Simulation summary

Tb3Dy2Te6 in C2/m by r2SCAN+rVV10, harmonic → lowest phonon among the waves that double the cell (negative if imaginary) by r2SCAN 35 cm⁻¹, highest phonon at Γ without the LO shift by r2SCAN 158 cm⁻¹, lowest optical phonon at Γ (negative if imaginary) by r2SCAN 52 cm⁻¹, mean phonon frequency by r2SCAN 104 cm⁻¹, zero-point energy by r2SCAN 19.3 meV per atom, ratio of the lowest phonon gap's upper edge to its lower (1 if there is no gap) by r2SCAN 1.1